| crystal | method | result |
|---|---|---|
| orthorhombic InBr(010) with a bcc V(100) overlayer | r2SCAN+rVV10 | shortest interfacial contact distance 2.45 Å; interface dipole Δ 0.00219 eV |
| cubic KBr(100) with a tetragonal BaNb4O6(001) overlayer | r2SCAN+rVV10 | shortest interfacial contact distance 2.83 Å; interface dipole Δ 0.23 eV |
| cubic Si(100) with a sulvanite-type Cu3VSe4(100) overlayer | r2SCAN+rVV10 | shortest interfacial contact distance 2.40 Å |
| stannite Ag2ZnSnS4(103) with an orthorhombic PdSi(011) overlayer | r2SCAN+rVV10 | shortest interfacial contact distance 2.14 Å; interface dipole Δ -0.11 eV |
| monoclinic HfS3(001) with a cubic DyH2(110) overlayer | r2SCAN+rVV10 | shortest interfacial contact distance 2.67 Å; interface dipole Δ -3.13 eV |
| Im-3m Fe(110) on I-42m Zr3GeO8(103) | r2SCAN+rVV10 | shortest interfacial contact distance 1.94 Å; interface dipole Δ 0.476 eV |
| cubic InSb(110) with a η′-Cu6Sn5(001) overlayer | r2SCAN+rVV10 | shortest interfacial contact distance 2.53 Å; interface dipole Δ 0.0400 eV |
| monoclinic SrBi2O4(100) with a TaN(11-20) (P-62m) overlayer | r2SCAN+rVV10 | shortest interfacial contact distance 3.17 Å |
| tetragonal ZnGeAs2(100) with an orthorhombic FeB(001) overlayer | r2SCAN+rVV10 | shortest interfacial contact distance 2.07 Å; interface dipole Δ 0.727 eV |
| P4/mmm TiAl(001) on P-1 Nb2Se9(001) | r2SCAN+rVV10 | shortest interfacial contact distance 2.47 Å; interface dipole Δ -0.37 eV |
| orthorhombic CrB(010) with a bcc Na(100) overlayer | r2SCAN+rVV10 | shortest interfacial contact distance 2.76 Å |
| hexagonal MoS2(0001) with a L10 MnPt(101) overlayer | r2SCAN+rVV10 | shortest interfacial contact distance 2.43 Å; interface dipole Δ 0.10 eV |
| I-43d Sc4C3(110) on Fm-3m Li2Se(110) | r2SCAN+rVV10 | shortest interfacial contact distance 2.08 Å |
| R-3m Y2C(10-14) on Pmc21 AlInN2(110) [wurtzite (10-10)] | r2SCAN+rVV10 | shortest interfacial contact distance 2.11 Å; interface dipole Δ -0.767 eV |
| tetragonal SnO2(100) with a cubic TiIr3(110) overlayer, coincidence cell 2 | r2SCAN+rVV10 | shortest interfacial contact distance 1.92 Å; interface dipole Δ -1.77 eV |
| orthorhombic Ba2PdF6(100) with a tetragonal TiAl(001) overlayer | r2SCAN+rVV10 | shortest interfacial contact distance 1.92 Å; interface dipole Δ -0.41 eV |